Computed values

When Si (P43212) is calculated with SCAN, the unit cell volume (12 atoms) is 217.6 Å³ and the volume per atom is 18.13 Å³.
We ran r2SCAN+rVV10 on KNaZn2As2 (P-3m1) and found that its unit cell volume (6 atoms) is 140.0 Å³.
When Co3AuO6 (P-1) is calculated with r2SCAN+U, the unit cell volume is 106.7 Å³, the number of formula units Z is 1 and the volume per atom is 10.67 Å³.
We ran r2SCAN meta-GGA on Ta2CrRu (Fm-3m) and found that its unit cell volume (Z = 4) is 243.0 Å³.
When Si(NH2)2 (Cmc21) is calculated with r2SCAN+rVV10, the unit cell volume (28 atoms) is 250.6 Å³.
When Cd4MnSe4Te (I-4) is calculated with r2SCAN+rVV10, the unit cell volume is 574.9 Å³ and the number of atoms in the cell is 20.
When Li2AgBiSe3 (Cc) is calculated with r2SCAN+rVV10, the unit cell volume (28 atoms) is 646.5 Å³.
We ran PET-OMat-S (machine-learned potential) on RbYTe2 (R3m) and found that its unit cell volume (hexagonal axes, Z = 3) is 458.3 Å³.
When AgInPCl (P-6m2) is calculated with DFT (PBE), the unit cell volume is 106.1 Å³, the number of atoms in the cell is 4 and the volume per atom is 26.53 Å³.
When CaHf2Ir2 (I4/mmm) is calculated with DFT (PBEsol), the unit cell volume is 215.4 Å³, the number of atoms in the cell is 10 and the volume per atom is 21.54 Å³.
When HgCd3S2Te2 (P3m1) is calculated with HSEsol, the unit cell volume (8 atoms) is 233.0 Å³.
We ran r2SCAN+rVV10 on BaMg2F6 (P4/mmm) and found that its unit cell volume is 126.6 Å³ and its number of formula units Z is 1.
We ran DFT (PBEsol) on Au3Al (I4/mcm) and found that its unit cell volume is 264.4 Å³ and its number of formula units Z is 4.
We ran PET-OMat-S (machine-learned potential) on 2H-CuAlO2 and found that its unit cell volume is 81.60 Å³ and its number of atoms in the cell is 8.
When Sr2Cd3O5 (Cmmm) is calculated with PET-OMat-S (machine-learned potential), the unit cell volume is 332.6 Å³, the number of atoms in the cell is 20 and the volume per atom is 16.63 Å³.
When FeCo2Sn (P4/mmm) is calculated with DFT (PBEsol), the unit cell volume is 51.50 Å³ and the number of atoms in the cell is 4.
We ran DFT (PBEsol) on Nb3B4 (Immm) and found that its unit cell volume is 144.1 Å³, its number of atoms in the cell is 14 and its volume per atom is 10.29 Å³.
When orthorhombic PtSi is calculated with r2SCAN meta-GGA, the unit cell volume is 120.6 Å³, the number of formula units Z is 4 and the volume per atom is 15.07 Å³.
When SrAg2Bi4 (P-3m1) is calculated with r2SCAN meta-GGA, the unit cell volume (7 atoms) is 232.3 Å³.
When Pd is calculated with DFT (PBE), the unit cell volume is 61.14 Å³ and the number of atoms in the cell is 4.
We ran PET-OMat-S (machine-learned potential) on BaSrCoVO6 (F-43m) and found that its unit cell volume (40 atoms) is 476.6 Å³.
We ran r2SCAN meta-GGA on Li2NiF6 (P42/mnm) and found that its unit cell volume is 177.1 Å³, its number of formula units Z is 2 and its volume per atom is 9.840 Å³.
We ran r2SCAN meta-GGA on Y2ZrAu6 (C2/m) and found that its unit cell volume is 368.1 Å³ and its number of atoms in the cell is 18.
We ran r2SCAN meta-GGA on LiYSe2 (P4/mmm) and found that its unit cell volume is 92.36 Å³ and its number of formula units Z is 1.